First-principles data

Ga2Te3 (Cc), interstitial Ga, in the growth that favours it most by r²SCAN+rVV10 with HSE06 band edges → formation energy at the VBM for charge state +3 0.54 eV, formation energy at the VBM for charge state +2 1.05 eV, formation energy at the VBM for charge state +1 1.16 eV, formation energy at the VBM for charge state 0 2.49 eV, formation energy at the VBM for charge state -1 3.83 eV
CuGa2AsSe2 (I-4m2), substitutional vanadium impurity at the copper site, at the allowed chemical potentials that minimize its formation energy by r²SCAN with HSE06 band edges (remark: further charges may be stable) → formation energy at the VBM for charge state +2 0.49 eV, formation energy at the VBM for charge state +1 0.68 eV
BaAg2SnSe4 (I222), substitutional potassium impurity at the barium site (K(Ba)), at the allowed chemical potentials that minimize its formation energy by r²SCAN+rVV10 with HSE06 band edges (remark: Its formation energy is below zero at every Fermi level, so either the crystal takes up this defect in bulk, or a competing phase that would limit it isn't listed) → formation energy at the VBM for charge state 0 -0.28 eV, formation energy at the VBM for charge state -1 -0.25 eV
W2O3(PO4)2 (Pnma), copper interstitial defect (Cu(i)), at the allowed chemical potentials that minimize its formation energy by r²SCAN with HSE06 band edges (remark: further charges may be stable) → formation energy at the VBM for charge state +2 -5.04 eV, formation energy at the VBM for charge state +1 -3.02 eV, formation energy at the VBM for charge state 0 0.85 eV